DFT results

| compound | space group | system | observed | functional | magnetization M [Bohr magnetons per atom] |
|---|---|---|---|---|---|
| NiCoScF7 | P2_12_12 | - | - | r²SCAN+U | 0.00 |
| 2H-MoTe2 | P63/mmc | - | - | r²SCAN+rVV10 | 0.00 |
| U3Sb4 | I-43d | +1.6% biaxial strain in the (111) plane | unstrained U3Sb4 (Th3P4 type, I-43d): saturation moment per atom = 0.669 μB | PBEsol | 0.86 |
| cobalt distannide (CoSn2) | I4/mcm | - | - | r2SCAN | 0.00 |
| Co2Mn3S8 | C2/m | - | - | r2SCAN | 0.00 |
| Ba7In2P | C2/c | - | - | r2SCAN | 0.09 |
| vanadium oxymonochloride (VOCl) | - | two-dimensional (2D) nanosheet | - | LDA | 0.67 |
| NaMgAs | P4/nmm | - | - | r²SCAN+rVV10 | 0.00 |